We ran HSE on ZrTi5C6 [C2/m] and found that its calculated band-gap energy is 0.00 eV.
We ran r²SCAN on CuTaGe₂₄Si₃₂P₆ [P1] and found that its V/N is 20.9 Å³ per atom.
We ran r2SCAN+rVV10 on Sn₃In₂Cl₈ [C2/m] and found that its calculated lowest direct bandgap is 2.32 eV and its calculated band-gap energy (incl. SOC) is 2.27 eV.
When NpSr₂Se₄ [Pbam] is calculated with r2SCAN+rVV10, the heat of formation is -2.05 eV per atom.
We ran r²SCAN on the (101̄) facet of Ca₅SrO₆ [C2/m] (Ca5SrO6 termination above Ca5SrO6) and found that its Δz of surface O (positive away from the slab center) is -0.06 Å, its Δz of surface Sr (positive away from the slab center) is 0.12 Å and its Δz of surface Ca (positive away from the slab center) is -0.06 Å.
When Al₂Ba₄NaB₈O₁₈Br₃ [P4₂nm] is calculated with r²SCAN, the calculated band-gap energy is 4.34 eV.
We ran r2SCAN shifted to the HSE06 gap on WCs₃H₇ [Fmm2] and found that its refractive index at 589 nm for light polarized along a is 1.88, its refractive index n_b at 589 nm is 1.89 and its n_c(589 nm) is 1.87.
When CaMn3Br8 [R-3m] is calculated with r2SCAN+U+rVV10 shifted to the HSE06 gap, the static refractive index n(0) is 1.90, the ε_inf is 3.62, the optical constant n at 589 nm is 1.94, the long-wavelength birefringence is 0.039, the birefringence Δn at 589 nm is 0.043 and the Abbe number is 31.